DFT results

barium magnesium beryllium fluoride BaMgBe₂F₈ (C2/m, #12); r2SCAN; energy above hull 25 meV/atom; cohesive energy 5.31 eV/atom; density 3.38 g/cm³
2H-molybdenum(IV) sulfide (P6₃/mmc, #194), substitutional rhenium on the molybdenum site; r2SCAN (remark: the donor level of Re_Mo is probably too deep); transition level above valence band (+1/0) 0.81 eV
NiZnAl₄ intermetallic (R3̄m, #166), (101̄4) surface, no spin; PBEsol; work function 4.25 eV
sodium silver phosphide Na₂AgP (Cmcm, #63), neutral silver self-interstitial, 32-atom cell; rev-vdW-DF2; theoretical widest gap near the Fermi level 0.755 eV; theoretical gap between filled and empty levels 0.000 eV
amorphous GeO2, Co on Ge's site, mean over sites; HSE06 (remark: this method missed its lab check; a learned potential made the glass); vertical level above valence band (charge +1 to 0) 2.10 eV; vertical level below conduction band (charge +1 to 0) 3.12 eV; vertical level above valence band (charge 0 to -1) 3.51 eV; vertical level below conduction band (charge 0 to -1) 1.71 eV; vertical level above valence band (charge -1 to 0) 1.45 eV; vertical level below conduction band (charge -1 to 0) 3.78 eV
NbFeRh₆ intermetallic (P4/mmm, #123); r2SCAN; log moment slope with log volume 0.61; hydrostatic bulk modulus 258 GPa
silver gold antimonide Ag₂AuSb₄ (C2/m, #12), +1% biaxial strain in the (001) plane, other dimensions held; HISS (remark: doubtful: a control may not isolate what it is meant to, or may not be quite as described); density of states within about 0.2 eV of the Fermi level 0.408 states/eV per atom
magnesium tin iodide MgSnI₄ (C2/m, #12); r²SCAN+rVV10 shifted to the HSE06 gap; onset of direct absorption at 1 per μm 2.91 eV; theoretical onset above band gap 0.27 eV; onset of direct absorption at 10 per μm 3.28 eV; direct absorption at 589 nm 0.00 per μm; efficiency of an ideal solar cell 0.5 μm thick by direct absorption 5.0 %